SrRh2Al2 (space group P4/nmm) / r2SCAN / convex hull distance ΔE$_{hull}$ 146 meV atom⁻¹ / cohesive energy per atom 4.76 eV per atom / electronic density of states at the Fermi level N(E$_F$) 0.42 per eV per atom / band value of the electronic specific heat coefficient 4.95 mJ/(mol K²) / ρ 6.06 g/cc